Crystal & Space group & System & Functional & Result \\
\hline
B3As2Sb & P3m1, #156 & -1.5% biaxial strain in the (10-10) plane & PET-OMat-S (machine-learned potential) & energy relative to the unstrained cell 6.259 meV/atom; mean in-plane stress, positive in tension -4.449 GPa \\
LaPtSn & P-6m2, #187 & -3.6% biaxial strain in the (11-20) plane & PET-MAD-S 1.6 (machine-learned potential) & energy relative to the unstrained cell 15.15 meV/atom; mean in-plane stress, positive in tension -3.243 GPa \\
ordered Mg0.5Hg0.5S & Cm, #8 & -2% biaxial strain in the (001) plane & r2SCAN & energy relative to the unstrained cell 4.051 meV/atom; mean in-plane stress, positive in tension -1.324 GPa \\
VNiAs & Pnma, #62 & +2% uniaxial strain along [100] & PET-MAD-S 1.6 (machine-learned potential) & energy relative to the unstrained cell 2.398 meV/atom; uniaxial stress, positive in tension 3.125 GPa \\